Simulation summary

| Formula | Symmetry | Case | Functional | Remark | Result |
|---|---|---|---|---|---|
| Ga₂TeS₄ | I4/m | As(S) defect | hybrid DFT (HSE06) | - | donor level (+/0) above Ev 0.22 eV; donor level (+/0) below Ec 2.36 eV; acceptor level (0/-) above Ev 0.56 eV; acceptor level (0/-) below Ec 2.02 eV |
| K₃Al₂As₃ | P2₁/m | v(K) defect, site 2e at 0.36 0.25 0.93 | hybrid DFT (HSE06) | further charges may be stable | acceptor level (0/-) above Ev 0.12 eV; acceptor level (0/-) below Ec 1.97 eV |
| Sr₂Hf₃O₈ | C2/m | Hf(Sr) defect | r2SCAN with HSE06 band edges | further charges may be stable | double donor level (2+/+) above Ev 4.87 eV; double donor level (2+/+) below Ec 1.08 eV; double acceptor level (-/2-) above Ev 5.61 eV; triple acceptor level (2-/3-) above Ev 5.87 eV |
| Cu2CdSnSe2S2 | Fmm2 | In on Cd's site | hybrid DFT (HSE06) | - | donor level (+/0) above Ev 0.86 eV; donor level (+/0) below Ec 0.00 eV |
| ordered In₀.₂₅Ga₀.₇₅N | P3m1 | Hᵢ defect | r2SCAN with HSE06 band edges | - | donor level (+/0) above Ev 1.84 eV; donor level (+/0) below Ec 0.02 eV |
| HgBeTe₂ | I-42d | Hg(Te) defect | hybrid DFT (HSE06) | further charges may be stable | transition level (2+/0) above Ev 0.83 eV; transition level (2+/0) below Ec 1.08 eV; transition level (0/2-) above Ev 1.43 eV; transition level (0/2-) below Ec 0.48 eV |
| Mg2GeO4 | Imma | interstitial Ge | hybrid DFT (HSE06) | further charges may be stable | transition level (4+/2+) above Ev 3.40 eV; transition level (4+/2+) below Ec 1.53 eV; transition level (2+/0) above Ev 4.12 eV; transition level (2+/0) below Ec 0.81 eV |
| double perovskite strontium zinc tungstate | P2₁/c | Li(Sr) defect | DD-RSH-CAM | The perfect crystal gains by a distortion that a defect or a carrier set off in another calculation, so it is probably unstable at 0 K, and these numbers are for the undistorted form | transition level (+/-) above Ev 1.91 eV; transition level (+/-) below Ec 3.93 eV |
| diamond cubic Si | Fd-3m | Zn on Si's site next to interstitial Si | hybrid DFT (HSE06) | Zn_Si–Si_i(+1) has rearranged away from the named sites; Zn_Si–Si_i(0) has rearranged away from the named sites | donor level (+/0) above Ev 0.72 eV; donor level (+/0) below Ec 0.42 eV |
| wurtzite-stannite copper zinc silicon selenide | - | Si(Zn) defect | r2SCAN with HSE06 band edges | further charges may be stable | double donor level (2+/+) above Ev 0.54 eV; double donor level (2+/+) below Ec 1.14 eV; donor level (+/0) above Ev 0.72 eV; donor level (+/0) below Ec 0.95 eV |
| LiBeN | P2₁/c | v(N) defect | hybrid DFT (HSE06) | - | acceptor level (0/-) above Ev 3.75 eV; acceptor level (0/-) below Ec 0.15 eV |
| wolframite-type MgWO4 | P2/c | Al on Mg's site | hybrid DFT (HSE06) | further charges may be stable | donor level (+/0) above Ev 4.17 eV; donor level (+/0) below Ec 0.67 eV |
| KCa4(BO3)3 | Ama2 | F on O's site, site 4b at 0.25 0.03 0.59 | hybrid DFT (HSE06) | - | transition level (+/-) above Ev 5.16 eV; transition level (+/-) below Ec 1.33 eV |
| Ba2SrTeO6 | R-3 | F on O's site | r2SCAN with HSE06 band edges | - | transition level (+/-) above Ev 3.71 eV; transition level (+/-) below Ec 1.57 eV |
| HgBeS₂ | Pna2₁ | Cl(S) defect, site 4a at 0.11 0.16 0.6 | r2SCAN with HSE06 band edges | further charges may be stable | transition level (+/-) above Ev 2.36 eV; transition level (+/-) below Ec 0.22 eV |
| BABF | P-62c | vanadium incorporated on the Al sublattice | DD-RSH-CAM | - | double acceptor level (-/2-) above Ev 10.57 eV |
| corundum (alumina) | - | Ge(Al)-Ge(Al) complex | PBE0 | some electrons of Ge_Al–Ge_Al(-4) may be the host's own | transition level (2-/4-) above Ev 8.30 eV |
| Sb8Se3S9 | P-1 | F on Se's site, site 2i at 0.27 0.3 0.29 | r2SCAN+rVV10 with HSE06 band edges | - | transition level (+/-) above Ev 1.27 eV; transition level (+/-) below Ec 0.41 eV |
| BaBi₂O₄ | C2/m | Ba(Bi) defect, site 4i at 0.1 0 0.81 | hybrid DFT (HSE06) | - | donor level (+/0) above Ev 1.10 eV; donor level (+/0) below Ec 2.62 eV; acceptor level (0/-) above Ev 1.17 eV; acceptor level (0/-) below Ec 2.55 eV |
| m-hafnium oxide | - | Se(O) defect, site 4e at 0.43 0.17 0.66 | DD-RSH-CAM | further charges may be stable | transition level (4+/2+) above Ev 2.33 eV; transition level (4+/2+) below Ec 4.54 eV; transition level (2+/0) above Ev 2.97 eV; transition level (2+/0) below Ec 3.90 eV; transition level (0/2-) above Ev 6.27 eV; transition level (0/2-) below Ec 0.60 eV |
| GaSe₂ | P1 | v(Se) defect, site 1a at 0.5 0.89 0.24 | DD-RSH-CAM | From another starting structure this defect rearranged the whole cell, so a lower form exists, its energies are upper limits, and its levels may be wrong | acceptor level (0/-) above Ev 1.32 eV; acceptor level (0/-) below Ec 0.48 eV |
| ordered Ge₀.₅Si₀.₅O₂ | P3₁21 | Siᵢ defect | hybrid DFT (HSE06) | further charges may be stable | transition level (4+/2+) above Ev 0.95 eV; transition level (4+/2+) below Ec 5.56 eV; transition level (+/2-) above Ev 5.42 eV; transition level (+/2-) below Ec 1.09 eV |
| ordered In₀.₇₅Al₀.₂₅As | P-43m | Inᵢ defect | r2SCAN+rVV10 with HSE06 band edges | further charges may be stable | donor level (+/0) above Ev 1.03 eV; donor level (+/0) below Ec 0.01 eV |
| InGeTe3 | R-3 | N on Te's site | hybrid DFT (HSE06) | - | transition level (+/-) above Ev 0.27 eV; transition level (+/-) below Ec 0.88 eV |
| Ca₂Al₂Sn₂O₉ | Pbcn | v(Ca) defect | DD-RSH-CAM | - | double acceptor level (-/2-) above Ev 3.05 eV; double acceptor level (-/2-) below Ec 3.61 eV |
| Mg2SnGeP4 | I-4 | Al on Sn's site | r2SCAN with HSE06 band edges | further charges may be stable | acceptor level (0/-) above Ev 0.15 eV; acceptor level (0/-) below Ec 2.12 eV |
| lead tetraborate | Pmn2₁ | Bi(Pb) defect | r2SCAN with HSE06 band edges | further charges may be stable | donor level (+/0) above Ev 4.28 eV; donor level (+/0) below Ec 1.35 eV; acceptor level (0/-) above Ev 4.99 eV; acceptor level (0/-) below Ec 0.64 eV |
| tellurium | R-3 | N(Te) defect | r2SCAN+rVV10 with HSE06 band edges | - | acceptor level (0/-) above Ev 0.00 eV; acceptor level (0/-) below Ec 0.89 eV |
| Sr₆Sc₂Al₄O₁₅ | C2 | Mg(Sc) defect | r2SCAN with HSE06 band edges | - | acceptor level (0/-) above Ev 1.31 eV; acceptor level (0/-) below Ec 4.46 eV |
| MgHg₂CdTe₄ | I-42m | Hᵢ defect | hybrid DFT (HSE06) | - | donor level (+/0) above Ev 1.11 eV; donor level (+/0) below Ec 0.00 eV |
| Cu₂CdGeTeSe₃ | Cm | Pr(Cd) defect | r2SCAN+rVV10 with HSE06 band edges | 4f levels left out | donor level (+/0) above Ev 0.79 eV; donor level (+/0) below Ec 0.01 eV |
| B3 aluminum arsenide | - | C(As)-Be(Al) complex | hybrid DFT (HSE06) | - | double acceptor level (-/2-) above Ev 0.44 eV; double acceptor level (-/2-) below Ec 1.65 eV |